At the r²SCAN level, Ni3RhAs8 [No. 10] shows a unscreened plasma energy of free electrons of 3.38 eV, a least unscreened plasma energy over polarisations of 2.57 eV, a lowest plasmon of 20.57 eV, a sunlight absorbed by an opaque piece of 45 %, a daylight through a 10 nm film of 17 % and a width of hyperbolic range of 0.00 eV.

At the r²SCAN level, Ni6GeAs [P4/mmm] shows a unscreened plasma energy of free electrons of 2.94 eV, a least unscreened plasma energy over polarisations of 2.68 eV, a lowest plasmon of 18.62 eV, a plasmonic quality −ε1/ε2 at 633 nm of 0.58, a sunlight absorbed by an opaque piece of 36 % and a daylight through a 10 nm film of 21 %.

According to r²SCAN, HfPd5Au6 [No. 71] has a unscreened plasma energy of free electrons of 4.39 eV, a least unscreened plasma energy over polarisations of 4.30 eV, a plasmonic quality −ε1/ε2 at 633 nm of 0.26, a sunlight absorbed by an opaque piece of 38 %, a daylight through a 10 nm film of 24 % and a width of hyperbolic range of 0.00 eV.

At the r2SCAN+rVV10 level, LaTeS [No. 129] shows a unscreened plasma energy of free electrons of 5.35 eV, a least unscreened plasma energy over polarisations of 1.28 eV, a lowest plasmon of 11.22 eV, a sunlight absorbed by an opaque piece of 49 % and a width of hyperbolic range of 1.51 eV.

According to r²SCAN, BaAgAu3 [Cmcm] has a unscreened plasma energy of free electrons of 3.32 eV, a least unscreened plasma energy over polarisations of 1.88 eV, a plasmonic quality −ε1/ε2 at 633 nm of 0.28, a sunlight absorbed by an opaque piece of 43 %, a daylight through a 10 nm film of 33 % and a width of hyperbolic range of 0.16 eV.

At the r²SCAN level, NdCo2As2 [No. 139] shows a unscreened plasma energy of free electrons of 4.15 eV, a least unscreened plasma energy over polarisations of 3.74 eV, a lowest plasmon of 17.65 eV, a sunlight absorbed by an opaque piece of 48 %, a daylight through a 10 nm film of 32 % and a width of hyperbolic range of 0.00 eV.

At the r²SCAN level, Nb2Fe3Ge [No. 194] shows a unscreened plasma energy of free electrons of 1.97 eV, a lowest plasmon of 20.17 eV, a sunlight absorbed by an opaque piece of 40 %, a daylight through a 10 nm film of 18 %, a width of hyperbolic range of 0.00 eV and a mean interband ε2 from 800 to 2500 nm of 52.

At the r²SCAN level, CaIn [No. 221] shows a unscreened plasma energy of free electrons of 6.39 eV, a lowest plasmon of 10.61 eV, a plasmonic quality −ε1/ε2 at 633 nm of 1.0, a sunlight absorbed by an opaque piece of 33 %, a daylight through a 10 nm film of 39 % and a mean interband ε2 from 800 to 2500 nm of 12.

According to r²SCAN, TaFe2B2 [No. 139] has a unscreened plasma energy of free electrons of 5.13 eV, a least unscreened plasma energy over polarisations of 4.64 eV, a lowest plasmon of 22.43 eV, a sunlight absorbed by an opaque piece of 40 %, a daylight through a 10 nm film of 22 % and a width of hyperbolic range of 0.00 eV.

According to r²SCAN, Au4Al [I4/m] has a unscreened plasma energy of free electrons of 7.69 eV, a least unscreened plasma energy over polarisations of 7.47 eV, a plasmonic quality −ε1/ε2 at 633 nm of 1.4, a sunlight absorbed by an opaque piece of 23 %, a daylight through a 10 nm film of 35 % and a width of hyperbolic range of 0.00 eV.

At the r²SCAN level, Pd2HfGa [No. 194] shows a unscreened plasma energy of free electrons of 4.72 eV, a least unscreened plasma energy over polarisations of 3.38 eV, a lowest plasmon of 14.12 eV, a sunlight absorbed by an opaque piece of 48 %, a daylight through a 10 nm film of 45 % and a width of hyperbolic range of 0.00 eV.

At the r²SCAN level, Sr2Zn3Ga2 [No. 12] shows a unscreened plasma energy of free electrons of 4.04 eV, a least unscreened plasma energy over polarisations of 2.55 eV, a lowest plasmon of 10.91 eV, a plasmonic quality −ε1/ε2 at 633 nm of 0.50, a sunlight absorbed by an opaque piece of 41 % and a daylight through a 10 nm film of 38 %.

According to r²SCAN, La2Ni3Zn2 [No. 12] has a unscreened plasma energy of free electrons of 3.56 eV, a least unscreened plasma energy over polarisations of 2.51 eV, a lowest plasmon of 11.76 eV, a plasmonic quality −ε1/ε2 at 633 nm of 0.08, a sunlight absorbed by an opaque piece of 42 % and a daylight through a 10 nm film of 27 %.

At the r2SCAN+rVV10 level, Ba5ScS6 [No. 12] shows a unscreened plasma energy of free electrons of 2.17 eV, a least unscreened plasma energy over polarisations of 1.87 eV, a lowest plasmon of 1.11 eV, a width of clear window above plasmon of 1.93 eV, a sunlight absorbed by an opaque piece of 79 % and a daylight through a 10 nm film of 95 %.

According to r²SCAN, SrMg2Zn3 [Cmcm] has a unscreened plasma energy of free electrons of 4.20 eV, a least unscreened plasma energy over polarisations of 3.92 eV, a lowest plasmon of 10.92 eV, a plasmonic quality −ε1/ε2 at 633 nm of 0.65, a sunlight absorbed by an opaque piece of 28 % and a daylight through a 10 nm film of 22 %.

According to r²SCAN, Sr2MgCu [No. 38] has a unscreened plasma energy of free electrons of 3.89 eV, a least unscreened plasma energy over polarisations of 3.14 eV, a lowest plasmon of 8.87 eV, a plasmonic quality −ε1/ε2 at 633 nm of 1.5, a sunlight absorbed by an opaque piece of 27 % and a daylight through a 10 nm film of 53 %.

At the r²SCAN level, Ba2Ag3Al4Ge [No. 115] shows a unscreened plasma energy of free electrons of 3.97 eV, a least unscreened plasma energy over polarisations of 2.47 eV, a lowest plasmon of 11.19 eV, a plasmonic quality −ε1/ε2 at 633 nm of 0.55, a sunlight absorbed by an opaque piece of 37 % and a daylight through a 10 nm film of 32 %.

According to r²SCAN, Pd3PtAl3Ge [No. 146] has a unscreened plasma energy of free electrons of 4.37 eV, a least unscreened plasma energy over polarisations of 4.27 eV, a lowest plasmon of 18.65 eV, a sunlight absorbed by an opaque piece of 46 %, a daylight through a 10 nm film of 21 % and a width of hyperbolic range of 0.00 eV.

According to r²SCAN, YV2Ru2 [I4/mmm] has a unscreened plasma energy of free electrons of 3.01 eV, a least unscreened plasma energy over polarisations of 2.85 eV, a lowest plasmon of 12.96 eV, a sunlight absorbed by an opaque piece of 45 %, a daylight through a 10 nm film of 21 % and a width of hyperbolic range of 0.00 eV.

According to r²SCAN, HfAuGa2 [No. 123] has a unscreened plasma energy of free electrons of 5.52 eV, a least unscreened plasma energy over polarisations of 5.26 eV, a lowest plasmon of 14.24 eV, a sunlight absorbed by an opaque piece of 41 %, a daylight through a 10 nm film of 19 % and a width of hyperbolic range of 0.00 eV.

According to r²SCAN, ZrZnIn [No. 38] has a unscreened plasma energy of free electrons of 3.90 eV, a least unscreened plasma energy over polarisations of 3.11 eV, a lowest plasmon of 13.88 eV, a sunlight absorbed by an opaque piece of 46 %, a daylight through a 10 nm film of 27 % and a width of hyperbolic range of 0.00 eV.

At the r²SCAN level, Sr2PtCu3 [Pmm2] shows a unscreened plasma energy of free electrons of 4.37 eV, a least unscreened plasma energy over polarisations of 3.73 eV, a lowest plasmon of 7.23 eV, a sunlight absorbed by an opaque piece of 47 %, a daylight through a 10 nm film of 37 % and a width of hyperbolic range of 0.00 eV.

According to r²SCAN, LaCu4GeP2 [P4/nmm] has a unscreened plasma energy of free electrons of 4.42 eV, a least unscreened plasma energy over polarisations of 4.17 eV, a lowest plasmon of 15.51 eV, a sunlight absorbed by an opaque piece of 45 %, a daylight through a 10 nm film of 23 % and a width of hyperbolic range of 0.00 eV.

According to r²SCAN, Y2CoB10 [Pbam] has a unscreened plasma energy of free electrons of 3.24 eV, a least unscreened plasma energy over polarisations of 2.66 eV, a sunlight absorbed by an opaque piece of 59 %, a daylight through a 10 nm film of 35 % and a mean interband ε2 from 800 to 2500 nm of 12.

According to r2SCAN+rVV10, Y4BiSbSe2 [No. 10] has a unscreened plasma energy of free electrons of 3.98 eV, a lowest plasmon of 15.40 eV, a sunlight absorbed by an opaque piece of 60 %, a daylight through a 10 nm film of 51 %, a width of hyperbolic range of 0.00 eV and a mean interband ε2 from 800 to 2500 nm of 7.1.

According to r²SCAN, HoNi2Ge2 [No. 139] has a unscreened plasma energy of free electrons of 5.00 eV, a least unscreened plasma energy over polarisations of 4.49 eV, a plasmonic quality −ε1/ε2 at 633 nm of 0.05, a sunlight absorbed by an opaque piece of 44 %, a daylight through a 10 nm film of 40 % and a mean interband ε2 from 800 to 2500 nm of 24.

According to r2SCAN+rVV10, La8As3TeSe4 [R-3m] has a unscreened plasma energy of free electrons of 3.48 eV, a least unscreened plasma energy over polarisations of 3.35 eV, a lowest plasmon of 1.58 eV, a width of clear window above plasmon of 0.03 eV, a sunlight absorbed by an opaque piece of 56 % and a daylight through a 10 nm film of 70 %.

At the r²SCAN level, Sc5Ir4In [No. 123] shows a unscreened plasma energy of free electrons of 3.77 eV, a least unscreened plasma energy over polarisations of 3.66 eV, a lowest plasmon of 12.59 eV, a plasmonic quality −ε1/ε2 at 633 nm of 0.38, a sunlight absorbed by an opaque piece of 41 % and a daylight through a 10 nm film of 35 %.

According to r²SCAN, Ba2Ag15Ga2 [No. 166] has a unscreened plasma energy of free electrons of 4.01 eV, a least unscreened plasma energy over polarisations of 3.63 eV, a lowest plasmon of 7.54 eV, a plasmonic quality −ε1/ε2 at 633 nm of 1.3, a sunlight absorbed by an opaque piece of 25 % and a daylight through a 10 nm film of 38 %.

At the r²SCAN level, Mg2Pd3Ag [No. 164] shows a unscreened plasma energy of free electrons of 5.46 eV, a least unscreened plasma energy over polarisations of 4.86 eV, a plasmonic quality −ε1/ε2 at 633 nm of 0.61, a sunlight absorbed by an opaque piece of 31 %, a daylight through a 10 nm film of 33 % and a width of hyperbolic range of 0.00 eV.

At the r²SCAN level, Y2SnN [No. 166] shows a unscreened plasma energy of free electrons of 3.86 eV, a least unscreened plasma energy over polarisations of 2.06 eV, a lowest plasmon of 13.34 eV, a plasmonic quality −ε1/ε2 at 633 nm of 0.19 and a sunlight absorbed by an opaque piece of 46 %.

According to r²SCAN, Tm2Ni12P7 [No. 174] has a unscreened plasma energy of free electrons of 1.92 eV, a least unscreened plasma energy over polarisations of 1.21 eV, a lowest plasmon of 20.10 eV, a plasmonic quality −ε1/ε2 at 633 nm of 0.01, a sunlight absorbed by an opaque piece of 46 % and a daylight through a 10 nm film of 33 %.